Calculations on Na<sub>2</sub>S<sub>3</sub> [C2/c] with r2SCAN+rVV10 yield a theoretical direct band gap of 1.22 eV.

Calculations on NaV<sub>3</sub>S<sub>6</sub> [P-1] (spin polarisation off) with r²SCAN yield a D<sub>calc</sub> of 3.11 g/cc, an E<sub>coh</sub> of 4.39 eV atom⁻¹ and a density of states at the Fermi energy of 0.766 per eV per atom.

With r2SCAN+U, we obtain for Sr<sub>2</sub>La<sub>2</sub>CoW<sub>2</sub>O<sub>12</sub> [R-3m] (remark: has imaginary modes; without LO-TO splitting) a highest-frequency Γ mode without LO–TO splitting of 869 cm-1.

Calculations on CrAs<sub>2</sub> [Pnnm] with HSE06 (remark: not the ground state; doubtful: the cell isn't fully relaxed) yield a magnetization M of 1.02 Bohr magnetons per atom.

Calculations on Sc<sub>6</sub>SiS<sub>5</sub> [C2/m] with r²SCAN yield a SC gap of 0.053 meV, a London penetration depth λ<sub>L</sub> of 50 nm, a coherence length of 1600 nm, a phonon-enhanced Sommerfeld coefficient of 18 mJ/(K² mol of formula units), a spin-summed density of states at the Fermi energy of 0.45 per eV per atom and a Drude plasma frequency of 4.6 eV.

With GGA-PBEsol, we obtain for La<sub>2</sub>YScO<sub>6</sub> [P2<sub>1</sub>/c] ((001) biaxial strain, ε = +1.6%) an average volume per atom of 14.3 Å³ per atom.

Calculations on LiCaUF8 [I-4, No. 82] with r2SCAN+U yield a formation energy from the elements of -3.76 eV atom⁻¹.

With r²SCAN, we obtain for Sc5Ni2Ir [I4/mcm] an optical reflectivity R at 450 nm of 46 %, an optical reflectivity R at 550 nm of 49 %, an optical reflectivity R at 633 nm of 50 % and an optical reflectivity R at 650 nm of 50 %.